| compound | symmetry | case | theory | remark | result |
|---|---|---|---|---|---|
| Pd6In3Ti2Ga | Cmmm | - | SevenNet-l3i5 (machine-learned potential) | - | cell volume per atom 17 A^3/atom |
| Y2Re3Ru | P6_3/mmc | - | PBEsol with the coupling to phonons | - | Sommerfeld constant γ 30.44 mJ/(mol K²) |
| Ti2Nb6Pt | C2/m | - | r2SCAN | - | mean Ti Bader volume 11.6 Å3; mean Nb Bader volume 18.0 Å3; mean Pt Bader volume 24.4 Å3 |
| NiPt3Si4 | P2_1/m | isolated Sr impurity | r2SCAN | it replaces Si | heat of solution ΔH_sol at the solubility limit 3.32 eV; change in volume on solute incorporation 16.1 Å³ per solute atom |
| hexagonal Mg(10-10) deposited on orthorhombic FeSi2(110) | - | - | r2SCAN+rVV10 | - | minimum interfacial distance 2.55 Å; interface dipole barrier -1.17 eV |
| YMgPd4Zn2 | R-3m | - | r2SCAN | elastically unstable | theoretical density 8.49 g/cm^3 |
| C19H17ClO2 | P-1 | - | r2SCAN+rVV10 | - | E(VB) − E(VB−1) 0.01 eV |
| V5S8 | C2/m | Au replacing S (site 2 of 3), sublattice concentration 1/16 | PBEsol | doubtful: it relaxed to a cell whose proportions differ from the given one's by over 8% | density of states N(E) averaged over approximately E_F ± 0.4 eV 0.651 states/eV per atom; spin polarisation near the Fermi level 14.42 %; total spin magnetic moment of the cell 2.43 Bohr magnetons; max. atomic spin moment m_s 1.327 Bohr magnetons |
| CaSn2N2 | R-3m | - | LDA | - | frequency of the lowest Γ-point optical mode (negative values denote imaginary frequencies) 67.92 cm-1 |
| AgMg2InS4 | I-42m | Li replacing Mg | r2SCAN with HSE06 band edges | further charges may be stable | photoluminescence linewidth at room temperature for recombination of a conduction-band electron with the defect in charge state 0 0.32 eV |
| HgCd2ZnSb4 | Pc | - | r2SCAN | - | r2SCAN-BTE phonon thermal conductivity at room temperature, maximised over all directions 0.51 W/m-K |
| LaCuAl3 | I4mm | - | r2SCAN | without LO-TO splitting | highest optical phonon frequency at Γ 328 cm-1 |
| CaSi2 | I41/amd | Hf substituting for Ca, 1 in 10 | HSE06 | - | density of states N(E) averaged over approximately E_F ± 0.4 eV 0.229 states/eV per atom |
| In2GaN2As | P3m1 | - | MACE-MPA-0 (machine-learned potential) | without LO-TO splitting | highest optical phonon frequency at Γ 535 cm-1 |
| Zr5Ga3 | P6_3/mcm | (0001) face, Zr3Ga3-terminated, with 2 Zr beneath and, on the other side, terminated by 2 Zr, with Zr3Ga3 beneath | r2SCAN | - | average surface energy of the two slab faces 1.72 J/m^2; tensile surface stress averaged over both faces and all in-plane directions 0.6 N/m |
| Rb3FeBr5 | Ibam | - | r2SCAN+U+rVV10 | - | distance to the convex hull 2 meV/atom; theoretical density 3.86 g/cm^3 |
| orthorhombic SrCO3(101) deposited on cubic ZrO2(110) | - | - | r2SCAN+rVV10 | - | work per unit area to separate the interface into two free surfaces 1.11 J/m^2; minimum interfacial distance 2.23 Å; interface dipole barrier -0.94 eV |
| Cs6As2Se7 | P2_1/m | - | HSE06+D3 | - | cell volume per atom 38 A^3/atom |
| SrSnV2O8 | P-3m1 | - | r2SCAN | - | principal component of the electric field gradient at the vanadium site -0.006 ×10²¹ V/m²; V quadrupolar asymmetry parameter η_Q 0.00; V quadrupolar coupling constant C_Q (absolute value) 0.0077 MHz; highest V NQR frequency 0.0017 MHz |
| C2H2Cu3I2N3 | P2/c | - | r2SCAN+rVV10 | - | distance to the convex hull 155 meV/atom; atomization energy per atom 4.18 eV per atom; theoretical density 4.33 g/cm^3; heat of formation with spin-orbit effects included -0.023 eV per atom |
| SrCu2Se2 | I4/mmm | - | HSE06 | - | ΔE_f -1.0 eV per atom |
| C4H4BrCsN2O3 | P2_1/c | - | r2SCAN+rVV10 | - | hole effective mass along a* 9.4 m_e; hole effective mass along the b axis 18 m_e; m_h* (∥ c) 40 m_e |
| NiCo3Si8 | Cmmm | -0.8% isotropic strain within the (001) plane | r2SCAN | - | longest Co bond length in the first coordination shell 2.299 Å; relative change in the (001) interplanar spacing 0.668 % |
| Ba2Y2O5 | C2/m | N replacing O, most favourable growth environment for this defect, position 4i, (x, y, z) = (0.34, 0, 0.62) | r2SCAN with HSE06 band edges | - | E_form (E_F at midgap) 1.62 eV |
| TlUCl5 | C2/c | - | r2SCAN+U | - | ΔE_f -1.8 eV per atom |
| alpha-SrAl2O4 | - | - | r2SCAN | - | Pugh ratio (K/G) 1.77; longitudinal speed of sound 6.53 km/s; transverse speed of sound 3.70 km/s; mean sound velocity v_m 4.12 km/s; θ_Debye 513 K; minimum lattice thermal conductivity 1.4 W/m-K |
| SrPbGe2O6 | Fm-3m | +0.75% uniaxial strain parallel to [111] | HSE06 | - | theoretical energy gap 1.2 eV |
| HgSbP | P3m1 | - | r2SCAN+rVV10 | - | theoretical density 8.17 g/cm^3; formation energy ΔE_cp relative to the most competing phases 122 meV/atom; atomization energy per atom 2.24 eV per atom; total DOS at the Fermi energy 0.26 per eV per atom |
| RbICl | P-1 | Ca replacing Rb, sublattice concentration 1/10 | BEEF-vdW | doubtful: it includes the strain energy of another functional's geometry | substitution energy -1.3 eV |
| Ti3ZnC | P6_3/mmc | - | PET-OMat-S (machine-learned potential) | without LO-TO splitting | highest optical phonon frequency at Γ 779 cm-1 |
| CaCrRhP2 | I-4m2 | - | r2SCAN | - | C11 227 GPa; C12 60.5 GPa; C13 65.9 GPa; C33 170 GPa; C44 79.8 GPa; C66 83.1 GPa |
| Y3NS3 | Pnma | - | r2SCAN | - | yttrium phonon band centre 157 cm-1; nitrogen phonon band centre 473 cm-1; sulfur phonon band centre 227 cm-1 |